crystal & space group & method & result \\
\hline
NiCu2Zn3 & P4/mmm & LDA & cell volume V 68.77 Å³; number of formula units Z 1; volume per atom 11.46 Å³ \\
YMg2Pd5 & I4/mmm & r²SCAN & cell volume V (16 atoms) 263.0 Å³ \\
trigonal Al₃PAs₂ & P3m1 & rSCAN & cell volume V 132.1 Å³; number of formula units Z 1; volume per atom 22.01 Å³ \\
BaSrLuBiO6 & Pc & r²SCAN+rVV10 & cell volume V 297.6 Å³; number of formula units Z 2 \\